Computed values

Q: What does r²SCAN give for NaMgAs (P4/nmm) (at T = 300 K)?
A: The 3rd-order/2nd-order force ratio in percent for thermal displacements with classical statistics is 19, the 4ph percentage of the scattering rate of heat-carrying modes is 21 and the percentage of lattice thermal conductivity from wave-like tunnelling is 6.

Task: estimate the r2SCAN with HSE06 band edges result for a fluorine-for-oxygen substitution in Ba4Nb2TeO12 (R3m) (9b (0.17 0.83 0.5), allowed μi giving the lowest defect E_form) (remark: further charges may be stable).
Answer: formation energy (EF = Eg/2) 0.47 eV

Experimentally, AgI (phase not stated) has a band gap of 2.8 eV (298 K). Experimentally, AgI (wurtzite, P63mc) has a band gap of 2.8 eV (300 K).
Task: estimate the HSE06 result for AgI (silver(I) iodide) (P63mc).
Answer: computed lowest direct bandgap 2.53 eV, computed band gap including spin-orbit coupling 2.20 eV and computed minimum vertical band gap in the presence of SOC 2.20 eV

Q: What does r2SCAN+U give for PbCu4Co6Mn2O16 (C2/m)?
A: The K0 is 124 GPa.

Task: estimate the r2SCAN+rVV10 result for C6H18Cr2N12 (R-3) (at 2 GPa) (remark: doubtful).
Answer: directional harmonic mean hole mass ⟨1/mh*⟩⁻¹ 7.515 mₑ

Task: estimate the r²SCAN result for Sr2NdCu2GaO7 (Ima2).
Answer: Ga–O nearest-neighbor distance 1.83 angstrom, Cu–O nearest-neighbor distance 1.94 angstrom, Nd–O nearest-neighbor distance 2.45 angstrom and Sr–O nearest-neighbor distance 2.46 angstrom

Task: estimate the r²SCAN result for Zn2SeTe (P-4m2) (uniaxial strain ∥ [001]: +1.5%, transverse dimensions constant).
Answer: strain energy 1.318 meV/atom and σ (uniaxial, tension positive) 1.157 GPa

Q: What does HSE06 give for K2TlPuO6 (Fm-3m)?
A: The computed energy band gap is 2.1 eV.

Q: What does r²SCAN give for TlAg6O8(NO3) (Fmm2)?
A: The DOS at EF is 0.45 per eV per atom.

Task: estimate the r²SCAN result for ErAs on Ge(110).
Answer: interface energy 0.88 J/m²

Q: What does HSE06 give for RbNaIn2Br8 (I-4m2)?
A: The computed energy band gap is 4.1 eV.

Task: estimate the r2SCAN+D3(BJ) result for Sc2TiInO (P4/mmm) (in the Sc2TiAlO lattice).
Answer: magnetic moment per atom 0.2 μB/atom

Task: estimate the r2SCAN+D3(BJ) result for Zn4SbP3Br4 (Cm).
Answer: mean atomic volume 25 Å3/atom

Task: estimate the r²SCAN result for Ti5Ge3C (P63/mcm).
Answer: elastic constant C11 313 GPa, elastic constant C12 86.9 GPa, elastic constant C13 72.2 GPa, elastic constant C33 276 GPa and elastic constant C44 108 GPa

Task: estimate the r²SCAN result for Sr2NiRh2 (Cmce).
Answer: elastic constant C44 31.6 GPa, elastic constant C55 40.8 GPa and elastic constant C66 23.3 GPa

Task: estimate the PBEsol result for AlB2-type erbium disilicide (remark: not the ground state).
Answer: mean atomic volume 18 Å3/atom

Q: What does r²SCAN give for CsNa3U4Mo2O20 (P-1)?
A: The magnitude of e²qQ/h at the Mo site is 4.80 MHz and the Mo NQR frequency ν_NQR (highest line) is 1.28 MHz.

Task: estimate the r²SCAN result for CeGdOs2P2O2 (P4mm).
Answer: on-site magnetic moment m_Ce -0.66 μ_B and on-site magnetic moment m_Gd 6.85 μ_B

Task: estimate the r²SCAN result for Mg3Mn4S8 (C2/m).
Answer: Mn–S nearest-neighbor distance 2.40 angstrom and Mg–S nearest-neighbor distance 2.57 angstrom

Task: estimate the r2SCAN+rVV10 result for RbTlGeSe2S (C2/m).
Answer: electron effective mass along b 0.83 mₑ, electron effective mass along a direction 10° from [10−1] 0.96 mₑ and electron effective mass along a direction 10° from [101] 2.4 mₑ

Task: estimate the r2SCAN+rVV10 with HSE06 band edges result for CuS2(110) on top of BiFeO3(11-20) (remark: this method failed a lab check: a barrier's change between two metals on one substrate).
Answer: n-type SBH 1.49 eV and p-type SBH 1.89 eV

Q: What does r²SCAN give for Nb4MoSb4 (I4/m)?
A: The ρλ product along the least favorable axis is 59.5 ×10⁻¹⁶ Ω m².

Task: estimate the r²SCAN result for MgZr4Ag (P4/mmm).
Answer: λ_dip (reflectance) 540 nm and reflectivity at the dip 55 %

Task: estimate the HSE06+SOC result for free holes in ScSiTe3 (P-31m).
Answer: maximum power factor divided by relaxation time at 300 K 6.6 ×10¹⁰ W/(m K² s), maximum power factor divided by relaxation time at 600 K 17 ×10¹⁰ W/(m K² s) and maximum power factor divided by relaxation time at 900 K 28 ×10¹⁰ W/(m K² s)

Q: What does r²SCAN give for AcReH9 (P63/mmc)?
A: The Fermi-level DOS including spin-orbit effects is 0.14 per eV per atom.

Task: estimate the PET-OMat-S (machine-learned potential) result for MgBiSeS (R3m).
Answer: softest optical mode frequency at q = 0 (negative if unstable) 23.15 1/cm

Task: estimate the r2SCAN+rVV10 with HSE06 band edges result for a hydrogen interstitial in In2MoO4(TeO3)2 (P21/c).
Answer: zero-phonon line energy E_ZPL for capture of a hole by the defect with charge 0 2.66 eV, E_rel (h⁺ capture at q = 0) 0.96 eV, ⟨ħω⟩ (h⁺ capture, initial q = 0) 76 meV, Huang–Rhys factor S (lower bound, hole capture, q = 0) 12.7, ΔEb (classical, nonradiative hole capture, q = 0) 0.75 eV and peak photon energy emitted if hole capture by the 0 charge state is radiative 1.69 eV

Task: estimate the r2SCAN+rVV10 result for SrSe(100) covered by Si2CN4(100).
Answer: interfacial work of separation 0.96 J/m², minimum distance across the interface d_min 2.37 angstrom and interface dipole (ID) 1.87 eV

Measurements on MgGa2O4 (spinel, Fd-3m) find a density of 5.298 g/cm³ (X-ray density) and a bulk modulus of 192 GPa (derived from measured elastic constants).
Task: estimate the r²SCAN result for ordered inverse spinel magnesium gallium oxide (P4122).
Answer: G 101 GPa, tensile modulus 259 GPa, Poisson coefficient 0.28, mass per unit volume 5.35 g/cm3, inverse volume compressibility 198 GPa and AU 0.48

Task: estimate the r2SCAN with HSE06 band edges result for an Al contact to F-terminated diamond(111) (remark: this method failed its lab check).
Answer: n-type SBH 0.73 eV and p-type SBH 4.56 eV

Q: What does r²SCAN give for Y3BS2 (Fddd)?
A: The ρλ product along the least favorable axis is 151 ×10⁻¹⁶ Ω m².

Q: What does PBEsol+SOC give for SrPdMnGe2 (F222)?
A: The computed energy band gap is 0.0 eV.